Calculated properties

| formula | space group | functional | result | experimental value |
|---|---|---|---|---|
| chalcopyrite BeCN2 | I-42d | r2SCAN | computed least direct gap 4.36 eV | - |
| HfH2P2O6 | P-3m1 | HSE06 | computed least direct gap 6.71 eV | - |
| marcasite-type RuTe2 | Pnnm | PBE | computed least direct gap 1.02 eV | - |
| Ba2PtP2 | Cmc21 | PBE | computed least direct gap 0.28 eV | - |
| HfLu2H2O4 | P-3m1 | HSE06 | computed least direct gap 4.87 eV | - |
| mercury chloride (Hg3Cl2) | I4/mmm | HSE06 | computed least direct gap 2.52 eV | - |
| Ra2SiS4 | C2/m | r²SCANh | computed least direct gap 4.07 eV; computed band gap with spin-orbit coupling 3.88 eV; density 5.04 g/cm³; energy above competing phases 55 meV/atom | - |
| manganese chromium chloride (Mn2CrCl6) | Pnnm | r²SCAN+U+rVV10 | computed least direct gap 1.32 eV | - |
| BeBaSiO4 | P31c | HSE06 | computed least direct gap 6.39 eV | - |
| calcium nickel oxide (CaNi2O4) | Imma | r²SCAN+U | computed least direct gap 0.29 eV | - |
| Ca3YSb3 | R3c | HSE06 | computed least direct gap 1.13 eV | - |
| caesium peroxide (Cs2O2) | Immm | HSE06 | computed least direct gap 3.29 eV | - |
| ilmenite-type calcium metastannate | - | r²SCANh | computed least direct gap 5.01 eV; density 5.18 g/cm³; energy above competing phases 16 meV/atom | CaSnO3 (perovskite type, Pnma): density = 5.572 g/cm³ (X-ray cell volume) |
| potassium calcium hydride (KCaH3) | Pnma | HSE06 | computed least direct gap 4.53 eV | - |
| aluminium tetraoxycarbide (Al4CO4) | Cmc2_1 | HSE06 | computed least direct gap 5.31 eV | - |
| Ca3N2 | P-3m1 | r2SCAN | computed least direct gap 2.58 eV | Ca3N2 (α, anti-bixbyite, Ia-3): band gap = 1.55 eV |
| TlNbO3 | Fd-3m | HSE06 | computed least direct gap 2.02 eV | - |
| Li4PO4F | P-1 | HSE06 | computed least direct gap 8.14 eV | - |
| Tl3SeCl | Cmcm | HSE06 | computed least direct gap 0.96 eV | - |
| LiRbSiF6 | P312 | HSE06 | computed least direct gap 9.38 eV | - |
| HgCr2O4 | Fd-3m | r²SCAN+rVV10 | computed least direct gap 1.64 eV | - |
| rubidium lithium sulfide (RbLiS) | P4/nmm | HSE06 | computed least direct gap 4.03 eV | - |
| KCuO | I4/mmm | HSE06 | computed least direct gap 2.95 eV | - |
| Cs2PbBiAs | C2/m | r2SCAN | computed least direct gap 0.67 eV | - |
| TaCsB2O6 | Pmn2_1 | HSE06 | computed least direct gap 5.37 eV; density 4.89 g/cm³; energy above competing phases -35 meV/atom | - |
| chalcopyrite copper aluminium disulphide | - | HSE06 | computed least direct gap 3.16 eV | band gap = 3.5 eV (chalcopyrite, direct) |
| Zn2PCl | P-4m2 | r²SCAN+rVV10 | computed least direct gap 2.33 eV | - |
| α-BIBO | C2 | HSE06 | computed least direct gap 5.86 eV | - |
| BaReO3Cl3 | Pc | r²SCAN+rVV10 | computed least direct gap 2.75 eV | - |
| NbBO6Te | P3 | HSE06 | computed least direct gap 4.43 eV; density 4.51 g/cm³; energy above competing phases 35 meV/atom | - |
| K2NiF4-type Cs2CdCl4 | I4/mmm | HSE06 | computed least direct gap 5.05 eV | - |
| SrHgS4C4N4 | I222 | HSE06 | computed least direct gap 3.31 eV | - |